Simulation summary

With r2SCAN, we obtain for SmCu4Al8 (space group I4/mmm) an E$_{hull}$ of 0.0 meV per atom, an electronic density of states at the Fermi level N(E$_F$) of 0.24 per eV per atom, a γ$_{bare}$ of 7.5 mJ/(mol K²) and a ρ of 5.24 g/cm3.

Calculations on ZnRh$_5$ (space group C2/m, no. 12) with r2SCAN yield an E$_{hull}$ of 47 meV per atom, a cohesive energy of 4.88 eV/atom, an electronic density of states at the Fermi level N(E$_F$) of 1.22 per eV per atom, a γ$_{bare}$ of 17.28 mJ/(mol K²) and a ρ of 11.74 g/cm3.

Calculations on the (11-20) face of Al$_4$RhIr$_2$Ti (space group R-3m, no. 166) (6.4 Å film) with PBEsol+DMFT (remark: not the ground state) yield a Sommerfeld parameter γ of 17.672 mJ/(mol K²).

Calculations on V2WRu (space group P4/mmm) with r2SCAN yield an E$_{hull}$ of 22 meV per atom, a cohesive energy of 6.16 eV/atom, an electronic density of states at the Fermi level N(E$_F$) of 0.47 per eV per atom, a γ$_{bare}$ of 4.44 mJ/(mol K²), a ρ of 11.56 g/cm3 and a SOC-corrected formation energy of -0.253 eV/atom.

With r2SCAN+U, we obtain for HfNi$_2$GeO$_6$ (space group R3, no. 146) an isochoric heat capacity C$_V$ at T = 50 K of 19 J/(mol K), an isochoric heat capacity C$_V$ at T = 100 K of 67 J/(mol K), an isochoric heat capacity C$_V$ at T = 200 K of 146 J/(mol K), an isochoric heat capacity C$_V$ at T = 298 K of 188 J/(mol K), an isochoric heat capacity C$_V$ at T = 600 K of 231 J/(mol K) and an isochoric heat capacity C$_V$ at T = 1000 K of 242 J/(mol K).

With r2SCAN, we obtain for MnFe4SiB2 (space group I4/mcm) a S$_{vib}$(50 K) of 4.0 J/(mol K), a S$_{vib}$(100 K) of 28.8 J/(mol K), a S$_{vib}$(200 K) of 95.2 J/(mol K), a S$_{vib}$(298 K) of 153.6 J/(mol K), a S$_{vib}$(600 K) of 277.6 J/(mol K) and a S$_{vib}$(1000 K) of 376.0 J/(mol K).

With r2SCAN+rVV10, we obtain for AgTl$_3$Te$_2$Se$_6$ (space group C2/m, no. 12) a cohesive energy of 2.83 eV/atom, an electronic density of states at the Fermi level N(E$_F$) of 0.009 per eV per atom, a γ$_{bare}$ of 0.2 mJ/(mol K²), a ρ of 7.43 g/cm3 and a SOC-corrected formation energy of -0.176 eV/atom.

With r2SCAN+rVV10, we obtain for PaTl$_2$Rb$_3$S$_6$ (space group C2/m, no. 12) an E$_{hull}$ of 62 meV per atom, a cohesive energy of 3.92 eV/atom, an electronic density of states at the Fermi level N(E$_F$) of 0.22 per eV per atom, a γ$_{bare}$ of 6.2 mJ/(mol K²), a ρ of 5.31 g/cm3 and a SOC-corrected formation energy of -1.193 eV/atom.